DFT results

formula  symmetry  case  functional  remark  result
Fe5Al4  I4/mmm  -  DFT (r2SCAN)  -  energy above hull 71 meV/atom; cohesive energy 4.36 eV/atom; states at Fermi level 0.49 per eV per atom; unenhanced Sommerfeld coefficient 10.35 mJ/(mol K²); density 5.53 g/cm³
Na3CeTh2Te6  #12  -  r2SCAN+rVV10  -  energy above hull 35 meV/atom; cohesive energy 4.33 eV/atom; states at Fermi level 0.71 per eV per atom; unenhanced Sommerfeld coefficient 19.9 mJ/(mol K²); density 6.14 g/cm³
Co4Pt3Pd2Ni (110)  #123  3.8 Å film  PBEsol+DMFT  -  electronic heat capacity coefficient γ 341.0 mJ/(mol K²)
LaNi4B4  #86  -  DFT (r2SCAN)  -  energy above hull 80 meV/atom; cohesive energy 5.66 eV/atom; states at Fermi level 0.33 per eV per atom; unenhanced Sommerfeld coefficient 6.93 mJ/(mol K²); density 7.05 g/cm³
MnNi2Ir  P4/mmm  -  DFT (r2SCAN)  -  energy above hull 65 meV/atom; cohesive energy 5.09 eV/atom; states at Fermi level 0.92 per eV per atom; unenhanced Sommerfeld coefficient 8.64 mJ/(mol K²); density 12.47 g/cm³; formation energy with spin-orbit coupling -0.175 eV/atom
YCd  #166  -  DFT (PBEsol)  -  mean linear thermal expansion coefficient at 300 K 11.71 10⁻⁶/K; mean Grüneisen parameter at 300 K 1.363; heat capacity at constant pressure at 300 K 50.98 J/(mol K); entropy at 298.15 K 92.36 J/(mol K)
CrMoCN (11-20)  #164  4.1 Å film  PBEsol+DMFT  -  electronic heat capacity coefficient γ 13.488 mJ/(mol K²)
Sr4RhBr3  #13  -  r2SCAN+rVV10  -  energy above hull 50 meV/atom; cohesive energy 3.65 eV/atom; states at Fermi level 0.22 per eV per atom; unenhanced Sommerfeld coefficient 4.08 mJ/(mol K²); density 4.35 g/cm³
MgAs2O6  #162  -  DFT (r2SCAN)  -  isochoric heat capacity (50 K) 9.9 J/(mol K); isochoric heat capacity (100 K) 41.4 J/(mol K); isochoric heat capacity (200 K) 106.2 J/(mol K); isochoric heat capacity (298 K) 150.3 J/(mol K); isochoric heat capacity (600 K) 200.7 J/(mol K); isochoric heat capacity (1000 K) 215.1 J/(mol K)
HfMo2N2  #71  on the lattice of HfTi2N2  PBEsol+DMFT  -  electronic heat capacity coefficient γ 5.595 mJ/(mol K²)
Ni61Si39 metallic glass  -  -  DFT (r2SCAN)  a learned potential made the glass  states at Fermi level 0.35 per eV per atom; bare Sommerfeld coefficient 0.99 ×10⁻⁴ k_B/K per atom
NbCo4Al  #216  -  PBEsol+DMFT  -  electronic heat capacity coefficient γ 25.146 mJ/(mol K²)
Ba2PdCu3Sn4  #115  -  DFT (r2SCAN)  -  energy above hull 65 meV/atom; cohesive energy 3.73 eV/atom; states at Fermi level 0.47 per eV per atom; unenhanced Sommerfeld coefficient 11.0 mJ/(mol K²); density 7.28 g/cm³; formation energy with spin-orbit coupling -0.442 eV/atom
Cs5Nb2S4Cl9  #71  -  r2SCAN+rVV10  -  isochoric heat capacity (50 K) 192 J/(mol K); isochoric heat capacity (100 K) 330 J/(mol K); isochoric heat capacity (200 K) 432 J/(mol K); isochoric heat capacity (298 K) 464 J/(mol K); isochoric heat capacity (600 K) 490 J/(mol K); isochoric heat capacity (1000 K) 496 J/(mol K)
a-Ge42Se58  -  -  r2SCAN+rVV10  a learned potential made the glass  vibrational entropy at 300 K 4.81 k_B per atom; zero-point energy 27.1 meV/atom
BaLaCuTe3  #62  -  r2SCAN+rVV10  -  isochoric heat capacity (50 K) 83.4 J/(mol K); isochoric heat capacity (100 K) 126.0 J/(mol K); isochoric heat capacity (200 K) 143.4 J/(mol K); isochoric heat capacity (298 K) 146.4 J/(mol K); isochoric heat capacity (600 K) 148.8 J/(mol K); isochoric heat capacity (1000 K) 149.4 J/(mol K)